Calculated properties

KPbBiF6 (space group Cmcm) was studied in r2SCANh, where its unit cell volume equals 596.5 Å³ and its number of formula units Z equals 4.
Within optB86b-vdW, Rb4O (space group P2/c) is found to have a unit cell volume of 518.0 Å³ and a number of formula units Z of 2.